{"compound": "ScGeTe3", "space_group": "P21/m, no. 11", "method": "G0W0 from r2SCAN", "G0W0 electron lifetime at 2 eV [fs]": 8.7, "G0W0 electron inelastic scattering length at 2 eV [nm]": 1.4, "G0W0 electron inelastic scattering length at 5 eV [nm]": 0.5, "quasihole lifetime at 2 eV from one-shot GW [fs]": 2.7, "hot-hole inelastic mean free path λh at 2 eV from one-shot GW [nm]": 0.8}
{"compound": "As5Te4", "space_group": "P-3m1", "system": "start: r²SCAN", "method": "G0W0 from r2SCAN", "G0W0 electron lifetime at 2 eV [fs]": 9.0, "G0W0 electron inelastic scattering length at 2 eV [nm]": 8.4, "quasihole lifetime at 2 eV from one-shot GW [fs]": 11.3, "hot-hole inelastic mean free path λh at 2 eV from one-shot GW [nm]": 9.7, "G0W0 electron inelastic scattering length at 5 eV [nm]": 1.5}